We ran r2SCAN+rVV10 on CoGeTe$_{3}$ (R$\bar{3}$) (temperature: 300 K) and found that its median velocity of phonons carrying heat along the best-conducting direction is 2.1 km s⁻¹ and its median relaxation time τ of the heat carriers in the direction of maximum thermal conductivity is 46 ps.